Simulation summary

HSE06 fit to orders predicts that inverse spinel Ga2NiO4 in Imma (transition: Néel) has a Curie-Weiss temperature by the fit to orders in HSE06 of -9 K.